{"formula": "HfZnAl", "sg": "Imma", "xc": "derived from r²SCAN and from Eliashberg theory (on PBEsol's linear response)", "superconducting thermodynamic critical field Bc at T = 0 K [mT]": 0}
{"formula": "ordered Si1.5Ge1.5N4", "sg": "Pm, #6", "xc": "PBE", "a-axis lattice constant [Å]": 7.871, "length of lattice vector b [Å]": 3.017, "lattice parameter c [Å]": 7.902}